Calculated properties

Crystal; Symmetry; System; Method; Harmonic heat capacity at 298 K by a learned potential [J/(mol K)]
Ag2HfO3; P63; -; PET-MAD, harmonic, at constant volume, on a structure that the potential relaxed and DFT didn't; 123.6
HfNi4As4; C2/m; -; PET-MAD, harmonic, at constant volume, on a structure that the potential relaxed and DFT didn't; 211.5
CrNbO4; Pnc2; -; a learned potential, harmonic, at constant volume, on a structure that the potential relaxed and DFT didn't; 107.4
LiNi4Si; Cmmm; element: Ni; a learned potential, harmonic, at constant volume, without any electrons' part, on a structure that the potential relaxed and DFT didn't; 128.4
copper silicide (Cu3Si); I4/mmm; -; PET-MAD, harmonic, at constant volume, on a structure that the potential relaxed and DFT didn't; 92.4
LiCa2LaZr4As8O32; I-42m; element: Li; a learned potential, harmonic, at constant volume, without any electrons' part, on a structure that the potential relaxed and DFT didn't; 859
copper indium zirconium telluride (CuInZrTe4); P3m1; -; PET-MAD, harmonic, at constant volume, on a structure that the potential relaxed and DFT didn't; 169.4
indium titanium iridium oxide (InTiIrO5); P-1; -; PET-MAD, harmonic, at constant volume, on a structure that the potential relaxed and DFT didn't; 150.4
tungsten boride (WB2); P6_3/mmc; -; a learned potential, harmonic, at constant volume, without any electrons' part, on a structure that the potential relaxed and DFT didn't; 47.1
platinum germanide (Pt2Ge3); P6_3/mmc; -; PET-MAD, harmonic, at constant volume, on a structure that the potential relaxed and DFT didn't; 120.0
LiZr2S3; P31; -; a learned potential, harmonic, at constant volume, without any electrons' part, on a structure that the potential relaxed and DFT didn't; 130.8
Al2WO5; P21/c; -; PET-MAD, harmonic, at constant volume, on a structure that the potential relaxed and DFT didn't; 137.6